Calculated properties

* hexagonal SnC (space group P63mc): DFT-r2SCAN unit cell volume (Z = 4) 128.7 Å³
* Ni3Pt13Cu2 (space group P-31m): DFT-r2SCAN unit cell volume (Z = 1) 258.1 Å³
* trigonal GaB2N2P (space group P3m1): rev-vdW-DF2 unit cell volume 57.06 Å³, number of formula units Z 1, volume per atom 9.509 Å³
* hexagonal PdNiP (space group P-62m): DFT-PBEsol unit cell volume (Z = 3) 110.2 Å³